First-principles data

Formula & Space group & Theory & Remark & Result \\
\hline
TlCd3Sr4 & I4/mmm, tetragonal & r²SCAN & - & unit cell volume 528.2 Å³; number of atoms in the cell 16; volume per atom 33.01 Å³ \\
AuPt4 & I4/m, tetragonal & HSE & doubtful: it relaxed to a cell whose proportions differ from the given one's by over 8% & volume of the unit cell (10 atoms) 156.4 Å³ \\
OsAlSrO6 & P312, trigonal & r²SCAN & - & cell volume V (Z = 1) 117.7 Å³ \\
ScZn2Se3F & P-6m2 & GGA-PBEsol & - & cell volume (Z = 1) 119.5 Å³; volume per atom 17.07 Å³ \\
Al3YC3 & P63/mmc, hexagonal & GGA-PBEsol & - & conventional cell volume (14 atoms) 173.5 Å³; volume per atom 12.39 Å³ \\
LuAsS2 & Cm, monoclinic & GGA-PBEsol & - & cell volume V 397.0 Å³; number of formula units Z 4; volume per atom 24.81 Å³ \\
cubic WSnO4 & - & r²SCANh & - & cell volume V (24 atoms) 399.1 Å³ \\
PbSn3Se2Te2 & I4/mmm, tetragonal & optB88-vdW & - & unit cell volume (16 atoms) 508.0 Å³ \\